{"compound": "Li2WSe4", "space_group": "I-4", "method": "r²SCAN+rVV10", "energy of formation [eV per atom]": -0.72}
{"compound": "pyrite-type NiP2", "method": "r²SCAN", "mean phonon frequency [cm-1]": 310, "Debye temperature of the mean phonon frequency [K]": 595, "widest phonon gap [cm-1]": 78, "zero point energy [meV/atom]": 57.7, "isochoric specific heat at 298 K [J/(g K)]": 0.511}
{"compound": "orthorhombic ThAs2", "space_group": "#62", "method": "HSE06 + SOC", "undoped conductivity over relaxation time (300 K) [×10¹⁸ per Ω m s]": 15, "undoped conductivity over relaxation time (600 K) [×10¹⁸ per Ω m s]": 18, "undoped conductivity over relaxation time (900 K) [×10¹⁸ per Ω m s]": 22}
{"compound": "CuFeF5", "space_group": "P-1", "method": "r²SCAN + SOC", "orbital moments (spins along [−0.32 0.28 1], Cu) [μB]": 0.030, "orbital moments (spins along [−0.32 0.28 1], Fe) [μB]": 0.009, "orbital moments (spins along [−0.72 1 −0.55], Cu) [μB]": 0.029, "orbital moments (spins along [−0.72 1 −0.55], Fe) [μB]": 0.008}
{"compound": "orthorhombic PtAuZn2", "space_group": "#47", "method": "r²SCAN", "field gradient Vzz (Zn) [×10²¹ V/m²]": -2.22, "field gradient's asymmetry (Zn)": 0.40, "quadrupole coupling size (Zn) [MHz]": 6.55, "highest NQR line (Zn) [MHz]": 1.91}
{"compound": "monoclinic Fe5CoAl6", "space_group": "#10", "method": "r²SCAN", "remark": "the magnetic order is undecided", "largest atomic moment [μB]": 2.22, "magnetisation [T]": 0.00, "size of the spin polarisation at Fermi level [%]": 0.00, "lead of parallel spins over the best other order [meV per magnetic atom]": -2}
{"compound": "trigonal Ba3MgSi2O8", "space_group": "#147", "system": "holes in the valence band", "method": "r²SCAN + SOC", "remark": "The holes are so heavy that they may hop rather than move in bands, which the calculation assumes", "Seebeck coefficient at 900 K (doping 1e+18 per cm³) [μV/K]": 836, "Seebeck coefficient at 900 K (doping 1e+19 per cm³) [μV/K]": 638, "Seebeck coefficient at 900 K (doping 1e+20 per cm³) [μV/K]": 440, "Seebeck coefficient at 900 K (doping 1e+21 per cm³) [μV/K]": 244}
{"compound": "MgAu3Sn", "space_group": "Pmmn", "method": "r²SCAN", "mean Bader basin volume (Mg) [Å³]": 5.9, "mean Bader basin volume (Au) [Å³]": 23.9, "mean Bader basin volume (Sn) [Å³]": 22.4}
{"compound": "trigonal ZrNb2Te6", "space_group": "#162", "method": "optB88-vdW", "volume [Å³ per atom]": 28.4}
{"compound": "trigonal CaMg2As2O8", "space_group": "#147", "system": "cell parameters taken from CaMg2P2O8", "method": "HSE", "calculated band gap [eV]": 5.99}
{"compound": "monoclinic Ce2CoSe4", "space_group": "#7", "method": "r²SCAN", "density [g/cm³]": 5.89, "energy above competing phases [meV/atom]": 42, "cohesive energy [eV/atom]": 4.89}
{"compound": "orthorhombic InAl3P3Sb", "space_group": "#38", "method": "vdW-DF-cx", "energy of formation [eV per atom]": -0.31}
{"compound": "orthorhombic CsAg2TaS4", "space_group": "#40", "method": "r²SCAN+rVV10", "electrons per atom (filled shells, Cs 5p)": 6.0, "band centre from the valence band top (filled shells, Cs 5p) [eV]": -7.98, "electrons per atom (filled shells, Ag 4d)": 9.7, "band centre from the valence band top (filled shells, Ag 4d) [eV]": -3.57, "electrons per atom (filled shells, Ta 5d)": 3.8, "electrons per atom (filled shells, S 3p)": 4.7}
{"compound": "monoclinic Ba3Sn2Ge4", "space_group": "#12", "method": "r²SCAN", "absorption of a small sphere in water (400 to 700 nm) [μm²/μm³]": 11, "absorption of a small sphere in water (700 to 1350 nm) [μm²/μm³]": 3.1}
{"compound": "rhombohedral Ag2MnV3S8", "space_group": "#160", "method": "r²SCAN+rVV10", "energy of formation [eV per atom]": -0.87}
{"compound": "triclinic MnNbF6", "space_group": "#2", "method": "HSE", "calculated band gap [eV]": 2.35}